Calculated properties

With r²SCAN+rVV10, we obtain for GaSF (Pnnm, #58) a density-of-states mass md* for holes of 2.9 m_0, an effective density of states in the valence band at 300 K of 1.2e+20 per cm³ and a VB1–VB2 splitting of 0.29 eV. With r²SCAN+rVV10, we obtain for Mg3(PO4)2·8H2O (C2/c) a density-of-states mass md* for holes of 16 m_0, an effective density of states in the valence band at 300 K of 1.6e+21 per cm³ and a VB1–VB2 splitting of 0.00 eV. Calculations on Hg2SiF6 (P-1, #2) with r²SCAN+rVV10 yield a density-of-states mass md* for holes of 3.0 m_0, an effective density of states in the valence band at 300 K of 1.3e+20 per cm³ and a VB1–VB2 splitting of 1.49 eV. With r²SCAN+rVV10, we obtain for SnN2Se2 (C2/m, #12) a density-of-states mass md* for holes of 5.8 m_0, an effective density of states in the valence band at 300 K of 3.5e+20 per cm³ and a VB1–VB2 splitting of 0.00 eV. Calculations on LaPS4 (P2_1/m, #11) with r²SCAN+rVV10 yield a density-of-states mass md* for holes of 4.9 m_0, an effective density of states in the valence band at 300 K of 2.7e+20 per cm³ and a VB1–VB2 splitting of 0.04 eV. With r²SCAN+rVV10, we obtain for CrTa2S6 (C2/m, #12) a density-of-states mass md* for holes of 2.5 m_0, an effective density of states in the valence band at 300 K of 9.9e+19 per cm³ and a splitting between the top valence band and the next same-spin band of 0.53 eV. With r²SCAN+rVV10, we obtain for NH4CdPO4·H2O (Pnma, #62) a density-of-states mass md* for holes of 8.9 m_0, an effective density of states in the valence band at 300 K of 6.7e+20 per cm³ and a VB1–VB2 splitting of 0.00 eV. Calculations on TlPaOBr4 (C2/m) with r²SCAN+rVV10 yield a density-of-states mass md* for holes of 3.7 m_0, an effective density of states in the valence band at 300 K of 1.8e+20 per cm³ and a VB1–VB2 splitting of 0.21 eV. Calculations on hydrohalite (NaCl·2H2O) with r²SCAN+rVV10 yield a density-of-states mass md* for holes of 17 m_0, an effective density of states in the valence band at 300 K of 1.8e+21 per cm³ and a VB1–VB2 splitting of 0.00 eV.